{"compound": "Er5Tl3", "space_group": "I4/mcm, tetragonal", "method": "r²SCAN+rVV10", "remark": "4f moments left out", "net moment per formula unit [μB]": 0.00}
{"compound": "Cr3FeSi4", "space_group": "R3", "method": "DFT-PBE", "remark": "doubtful; another spin order may be lower", "total magnetic moment [μB/formula unit]": 2.82}
{"compound": "AlBe4Fe", "space_group": "F-43m, cubic", "method": "DFT-r2SCAN", "total magnetic moment [μB/formula unit]": 0.00}
{"compound": "AlInNa7O48Pr16Ru7", "space_group": "P-1, triclinic", "method": "DFT-r2SCAN", "remark": "4f moments left out; the magnetic order is undecided", "total magnetic moment [μB per formula unit]": 3.00}
{"compound": "FeLaMnO5", "space_group": "Pbam, orthorhombic", "method": "r²SCAN+U", "magnetic moment [μB/formula unit]": 2.0}
{"compound": "CaF2LaO4Ta", "space_group": "P-1, triclinic", "method": "DFT-r2SCAN", "magnetic moment per formula unit [μB]": 0.00}
{"compound": "AgHgCdInSe4", "space_group": "I-4", "method": "r²SCAN+rVV10", "total magnetic moment [μB per formula unit]": 0.00}
{"compound": "CoRb2S2", "space_group": "Ibam, orthorhombic", "method": "DFT-PBE", "magnetic moment [μB/formula unit]": 0.00}